| formula | symmetry | method | photomask dense-line image contrast [%] | best focus (BF) difference between two pitches on the photomask [nm] |
|---|---|---|---|---|
| AlRe2B2 | Cmmm, No. 65 | Meep, on r2SCAN+rVV10 | 98.1 | 6.5 |